DFT results

Compound	Space group	Functional	Mean electronic dielectric constant ε∞	Orientationally averaged refractive index in the long-wavelength limit
Rb2InBiBrCl5	P1	PBEsol	4.238	2.059